Computed values

Formula; Space group; Functional; Remark; Net moment [μB per formula unit]
manganese iron sulfide (Mn3FeS6); R-3; r²SCAN; -; 7.0
iron nickel boride (Fe3NiB4); Imm2; PBE; another spin order may be lower; 3.61